Calculated properties

formula & space group & theory & result \\
\hline
monoclinic TiScMnO4 & C2/c & r2SCAN+U+rVV10 & unit cell volume 333.2 Å³; number of formula units Z 4 \\
orthorhombic Ga4La3Ca & Pmmn & DFT-PBEsol & volume of the unit cell (Z = 2) 419.8 Å³ \\